{"compound": "CaAl2As2", "space_group": "R-3m", "method": "r2SCANh", "volume of the unit cell (hexagonal axes) [Å³]": 348.3, "number of atoms in the cell": 15, "volume per atom [Å³]": 23.22}
{"compound": "calcite-type indium borate", "space_group": "R3̄c", "method": "DFT (r2SCAN)", "volume of the conventional unit cell (hexagonal axes, 30 atoms) [Å³]": 316.0}
{"compound": "monoclinic CuZn₂F₆", "space_group": "P2₁/c", "method": "DFT (r2SCAN)", "unit cell volume (18 atoms) [Å³]": 218.2}
{"compound": "ZnBeGe2N4", "space_group": "I-42m", "method": "DFT (r2SCAN)", "volume of the unit cell [Å³]": 162.4, "number of atoms in the cell": 16}
{"compound": "cubic sodium antimonate", "space_group": "Pm3̄m", "method": "hybrid DFT (HSE06)", "unit cell volume [Å³]": 59.05, "number of atoms in the cell": 5}
{"compound": "triclinic CsTlSn₂Te₆", "space_group": "P1", "method": "DFT (r2SCAN)", "volume of the unit cell [Å³]": 446.1, "number of formula units Z": 1}
{"compound": "ZnBeSi2N4", "space_group": "Pc", "method": "DFT (r2SCAN)", "volume of the conventional unit cell [Å³]": 149.0, "number of atoms in the cell": 16}
{"compound": "trigonal HfTi₂SnS₈", "space_group": "P3m1", "method": "rVV10", "unit-cell volume (12 atoms) [Å³]": 260.6}
{"compound": "tetragonal Cs₂WZn₂As₄", "space_group": "P4₂/mcm", "method": "r2SCAN+rVV10", "unit-cell volume [Å³]": 501.8, "number of formula units Z": 2}
{"compound": "tetragonal Nb₂RhPd", "space_group": "P4/mmm", "method": "DFT (r2SCAN)", "unit cell volume [Å³]": 63.32, "number of atoms in the cell": 4}
{"compound": "monoclinic LuBi₂Pa₃O₁₂", "space_group": "C2/m", "method": "hybrid DFT (HSE06)", "conventional cell volume (Z = 2) [Å³]": 477.7, "volume per atom [Å³]": 13.27}
{"compound": "orthorhombic cesium perchlorate", "method": "DFT (r2SCAN)", "volume of the conventional unit cell (Z = 4) [Å³]": 464.6, "volume per atom [Å³]": 19.36}